Compound & Space group & System & Method & Remark & Maximum zone-center phonon frequency (no LO-TO splitting) [cm⁻¹] \\
\hline
Ca3SeC3 & Cmmm & +0.5% uniaxial strain along [010] & PET-MAD-S 1.6+D3(BJ) (machine-learned potential) & without LO-TO splitting & 1692 \\
CdHg3MgS5 & R3m, No. 160 & - & r²SCAN & without LO-TO splitting & 359 \\
AgAsCu2Te4 & Pmn21, No. 31 & - & MACE-MPA-0 (machine-learned potential) & without LO-TO splitting & 179 \\
SmAsSe & P4/nmm & - & r²SCAN & has imaginary modes; without LO-TO splitting & 181 \\
AgAlSiSe4 & I-4 & +1% uniaxial strain along [001] & r²SCAN & without LO-TO splitting & 416 \\
AgAlMo3Nb3 & R3, No. 146 & - & PBEsol & without LO-TO splitting & 315 \\
In4AlPSb4 & R3m & - & PET-OMat-S (machine-learned potential) & without LO-TO splitting & 299 \\
Ag2AlScTe4 & I-4, No. 82 & - & r2SCAN+rVV10 & without LO-TO splitting & 303 \\